| crystal | space group | system | functional | remark | result |
|---|---|---|---|---|---|
| Y4UP5 | Immm | - | r2SCAN | - | mean atoms-in-molecules (AIM) charge on Y 1.84 e; mean atoms-in-molecules (AIM) charge on U 1.75 e; mean atoms-in-molecules (AIM) charge on P -1.82 e |
| Cu2HgSiS3Se | Cm | - | r2SCAN | - | calculated direct gap Eg,dir 0.585 eV |
| Sr2LaRhO6 | P2_1/c | - | HSE06 | - | calculated E_gap 1.1 eV |
| CsGdSeS | P-6m2 | - | r2SCAN+rVV10 | - | energy above the ground-state hull 4 meV per atom; cohesive energy (E_coh) 4.78 eV per atom; ρ 5.40 g/cm3 |
| BaIr2GaSi | P4/nmm | - | r2SCAN | - | 5p orbital population per Ba atom (occupied states) 5.9; EF-referenced center of mass of the occupied Ba 5p partial DOS -13.04 eV; 5d orbital population per Ir atom (occupied states) 8.2; EF-referenced center of mass of the occupied Ir 5d partial DOS -2.92 eV; 4s orbital population per Ga atom (occupied states) 1.3; EF-referenced center of mass of the occupied Ga 4s partial DOS -6.73 eV |
| NaPrTe2 | Fd-3m | F on Te's site, in the growth that favours it most | r2SCAN+rVV10 with HSE06 band edges | - | formation energy for EF in the middle of the band gap 0.43 eV |
| Y2Co3Al14 | P6_3/mmc | - | r2SCAN | - | product of resistivity and electron mean free path along the least favourable axis 47.1 ×10⁻¹⁶ Ω m² |
| SrSO4 | P6_422 | T/K = 600 | r2SCAN | - | 50% quantile of the κL-weighted phonon frequency distribution 48 1/cm |
| B1 LaSb | - | H_i^0 center, 32-atom simulation cell, Sb-rich chemical potentials | PBEsol | - | E_f 0.5 eV |
| LaY4Sc | C2/m | - | r2SCAN | - | absolute value of the nuclear quadrupole coupling constant of scandium 7.15 MHz; frequency of the uppermost Sc NQR line 1.52 MHz |
| film of Ti(0001) on Ta3S2(010) | - | - | r2SCAN+rVV10 | - | interface separation energy 2.58 J/m²; closest atomic contact across the interface 2.34 Å; contact potential Vc -0.108 eV |
| amorphous SiO2-B2O3 (molar ratio 85.7:14.3) | - | - | r2SCAN | a learned potential made the glass | εs 3.634 |
| kovdorskite (Mg2(PO4)(OH)·3H2O) | - | - | r2SCAN shifted to the HSE06 gap | - | photon energy at which the direct absorption coefficient reaches 1 μm⁻¹ 7.60 eV; calculated onset–gap separation (E_onset − E_gap) 0.56 eV; photon energy at which the direct absorption coefficient reaches 10 μm⁻¹ 8.61 eV; α_dir(589 nm) 0.00 per μm; theoretical maximum power conversion efficiency of a 0.5 μm thick solar cell from direct absorption 0.0 % |
| ZnGa2GeAs4 | I-42m | temperature: 300 | r2SCAN+rVV10 | - | κL,c(300 K) from DFT (r2SCAN) + phonon BTE 27.13 W/m·K; isotope effect P = κ_pure/κ_nat − 1 on the lattice thermal conductivity at 300 K in vdW-corrected r2SCAN 2.7 % |
| orthorhombic InVO4 | - | Mg_In center | r2SCAN with HSE06 band edges | - | zero-phonon line (ZPL) for electron capture at q = 0 3.80 eV; structural relaxation energy after a defect of charge 0 captures an electron 0.81 eV; ⟨ħω⟩ (e⁻ capture, initial q = 0) 69 meV; HR factor S, lower limit (e⁻ capture, charge state 0) 11.7; classical energy barrier to non-radiative electron capture by the defect in charge state 0 2.75 eV; vertical emission energy for radiative electron capture by the 0 state 2.99 eV |
| CoAl2Cl8 | C2/c | - | r2SCAN+U+rVV10 | - | K/G 1.71; longitudinal elastic wave velocity (vl) 3.08 km s⁻¹; transverse sound velocity 1.76 km s⁻¹; average sound velocity 1.96 km s⁻¹; Debye temperature θD 200 K; minimum lattice thermal conductivity κ_min 0.43 W/m·K |
| MnAlF5 | Cmcm | Ge substituting for Al, 1 in 6 | PBEsol | - | max. atomic spin moment ms 4.264 μB |
| Hf2TiPtN | P4/mmm | - | r2SCAN | - | plasma frequency 3.18 eV; rms Fermi velocity ⟨v_F²⟩^(1/2) 4.13 ×10⁵ m/s; ρ0λ product 24.0 ×10⁻¹⁶ Ω m²; min. plasma freq. 3.18 eV; maximum plasma energy ħω_p 3.19 eV; best-axis ρλ 23.3 ×10⁻¹⁶ Ω m² |
| film of K2PtS2(001) on NaF(100) | - | - | r2SCAN+rVV10 | - | interface separation energy 0.335 J/m²; closest atomic contact across the interface 2.52 Å; interface dipole (ID) -0.699 eV |
| NaYAs2O7 | C2 | - | SevenNet-l3i5 (machine-learned potential) | without LO-TO splitting | maximum zone-center phonon frequency (no LO-TO splitting) 868 1/cm |
| TiCo2Zn | P4/mmm | - | r2SCAN | - | V/N 12 Å^3/atom |
| LiHoGe | P-62m | - | r2SCAN | - | one-dimensional rms displacement of Li atoms at 298 K 0.110 Å; one-dimensional rms displacement of Ho atoms at 298 K 0.082 Å; one-dimensional rms displacement of Ge atoms at 298 K 0.081 Å |
| Zr2TiNi4Sb4 | I-42m | electrons | r2SCAN+SOC | The undoped crystal's own electrons and holes change the coefficient by 10 μV/K or more up to 10¹⁸ per cm³ at 600 K and up to 10¹⁹ at 900 K, and the second set's often at heavier doping and lower temperature too. Those values hang on the gap, and on giving electrons and holes the same relaxation time. HSE06 gives these bands a gap of 0.69 eV | highest power factor normalised by the relaxation time at 300 K with a Seebeck coefficient of magnitude no less than 100 microvolts per K 13 ×10¹⁰ W/(m K² s) |
| NaTlAu2Te2 | P-3m1 | - | r2SCAN+rVV10 | - | 6s orbital population per Tl atom (occupied states) 2.0; EF-referenced center of mass of the occupied Tl 6s partial DOS -5.55 eV; 6p orbital population per Tl atom (occupied states) 1.1; 5d orbital population per Au atom (occupied states) 9.7; EF-referenced center of mass of the occupied Au 5d partial DOS -4.57 eV; 5s orbital population per Te atom (occupied states) 1.8 |
| (100)-oriented anti-Th3P4-type Yb4As3 surface | - | terminated by a half layer of As, with 2 Yb beneath | r2SCAN+rVV10 | - | surface energy per unit area 1.4 J/m² |
| Ti6RuGa2 | P-62m | - | r2SCAN | - | DOS within ~0.2 eV of EF 1.118 states/eV per atom |
| BiScO4 | P2/c | holes | r2SCAN+SOC | - | maximum S²σ/τ at 300 K 20 ×10¹⁰ W/(m K² s); maximum S²σ/τ at 600 K 32 ×10¹⁰ W/(m K² s); maximum S²σ/τ at 900 K 35 ×10¹⁰ W/(m K² s) |
| amorphous Ge40Si23S37 | - | - | r2SCAN+rVV10 | a learned potential made the glass | mean Born effective charge of germanium 0.61 e; mean Born effective charge of sulfur -1.79 e; mean Born effective charge of silicon 1.82 e |
| ordered BaHf0.5Zr0.5N2 | P4mm | T/K = 300 | r2SCAN | - | median heat-carrier MFP 12 nm; median velocity of the phonons responsible for heat conduction 2.3 km s⁻¹; median lifetime of the phonons responsible for heat conduction 7.1 ps |
| ordered SrAu3Ge0.5Si0.5 | Pmmn | - | r2SCAN | - | V/N 22 Å^3/atom |
| film of TmMg(110) on CaAg(010), coincidence cell 2 | - | - | r2SCAN+rVV10 | - | interface separation energy 1.51 J/m²; closest atomic contact across the interface 2.84 Å; contact potential Vc 1.11 eV |
| MgMn2GeO6 | R3 | - | MACE-MPA-0 (machine-learned potential) | not the ground state | GH 73.03 GPa; Hill-averaged Young's modulus 190.3 GPa; elastic constant C11 288.8 GPa; elastic constant C12 125.8 GPa; elastic constant C13 95.61 GPa; elastic constant C33 248.0 GPa |